CaPd₂Si₂ (I4/mmm) was studied in DFT (r2SCAN), where its volume of the unit cell (10 atoms) equals 174.1 Å³.

Within DFT (r2SCAN), Co₂CuAl₃ (P4/mmm) is found to have a volume of the unit cell (Z = 1) of 70.61 Å³ and a volume per atom of 11.77 Å³.

rutile GeO₂ (P4₂/mnm) was studied in PET-OMAD-S (machine-learned potential), where its volume of the conventional unit cell equals 56.52 Å³, its number of atoms in the cell equals 6 and its volume per atom equals 9.420 Å³.

Within DFT (LDA), BaPbZr₂O₆ (Pmm2) is found to have a cell volume (10 atoms) of 141.9 Å³.

AgAuGa₂Se₄ (Aem2) was studied in DFT-PBEsol, where its volume of the unit cell equals 788.8 Å³, its number of atoms in the cell equals 32 and its volume per atom equals 24.65 Å³.

Bi₃Ga₅O₁₂ (Ia3̄d) was studied in r²SCAN+rVV10, where its cell volume V (Z = 8) equals 1952 Å³.

Ag₄CoIr₃Te₈ (R3̄m) was studied in MACE-MPA-0 (machine-learned potential), where its unit cell volume (hexagonal axes) equals 1305 Å³ and its number of formula units Z equals 3.

Within DFT (r2SCAN), CaGaAlGe (P3̄m1) is found to have a unit-cell volume (Z = 2) of 176.5 Å³.

Within SevenNet-l3i5 (machine-learned potential), Ba3Al2Bi4 (C2/m) is found to have a conventional cell volume of 679.6 Å³ and a number of formula units Z of 2.

Within DFT (r2SCAN), MgIn₅S₈ (F4̄3m) is found to have a conventional cell volume of 1300 Å³ and a number of formula units Z of 4.

ZnCd₂Hg₂Se₂Te₃ (Cm) was studied in DFT (r2SCAN), where its unit-cell volume equals 628.0 Å³ and its number of formula units Z equals 2.

CaCo₃Ru₃P₄ (P6̄m2) was studied in DFT-PBEsol, where its unit cell volume equals 138.3 Å³, its number of atoms in the cell equals 11 and its volume per atom equals 12.57 Å³.

LaPtAsO (P4/nmm) was studied in DFT (r2SCAN), where its unit-cell volume (8 atoms) equals 150.2 Å³.

Within DFT-PBEsol, Zr2Rh4NiIr (Cmmm) is found to have a volume of the conventional unit cell (16 atoms) of 234.0 Å³.

Mo₂C (Pbcn) was studied in DFT (r2SCAN), where its cell volume equals 148.9 Å³, its number of formula units Z equals 4 and its volume per atom equals 12.41 Å³.

Within r²SCAN+rVV10, C₃PO₂ (P1) is found to have a volume of the unit cell of 138.8 Å³, a number of formula units Z of 2 and a volume per atom of 11.57 Å³.

MnTi₂O₄F₃ (Pmmm) was studied in r²SCAN+rVV10, where its unit cell volume (10 atoms) equals 119.3 Å³.

Within PET-OMat-S (machine-learned potential), SrAu3Ga2 (P6/mmm) is found to have a unit cell volume (6 atoms) of 127.1 Å³ and a volume per atom of 21.19 Å³.

ordered In₀.₆Al₀.₄P₀.₈Sb₀.₂ (Cm) was studied in PET-OMAD-S (machine-learned potential), where its unit cell volume equals 497.9 Å³, its number of atoms in the cell equals 20 and its volume per atom equals 24.89 Å³.

Within SevenNet-l3i5 (machine-learned potential), CoPd₂Si₆ (P3̄m1) (remark: doubtful: it relaxed to a cell whose proportions differ from the given one's by over 8%) is found to have a unit cell volume of 134.1 Å³ and a number of formula units Z of 1.

CaAuAl (P6̄2m) was studied in OFR2, where its cell volume equals 187.7 Å³ and its number of atoms in the cell equals 9.

Within EAM (force field), NiCu (C2/m) is found to have a unit cell volume (8 atoms) of 91.95 Å³.

Within DFT (LDA), Pb₂SiGe₃ (Cm) is found to have a volume of the conventional unit cell of 313.1 Å³ and a number of formula units Z of 2.

InScO₃ (P6₃/mmc) was studied in DFT-PBEsol, where its volume of the unit cell equals 127.1 Å³ and its number of formula units Z equals 2.